Q: What does PBEsol give for Ba3In2WO9 in P-3m1, no. 164?
A: The unit cell volume (15 atoms) is 214.1 Å³.

Q: What does SevenNet-l3i5 (machine-learned potential) give for NiCoGe2Si2 in R3m, no. 160?
A: The unit cell volume (hexagonal axes) is 252.7 Å³, the number of atoms in the cell is 18 and the volume per atom is 14.04 Å³.

Task: estimate the r²SCAN result for Zr3Pt4Sb4 in I-42m, no. 121.
Answer: unit cell volume (Z = 2) 510.6 Å³

Q: What does r²SCAN give for K2LaAtO6 in Fm-3m, no. 225?
A: The unit cell volume is 656.4 Å³ and the number of atoms in the cell is 40.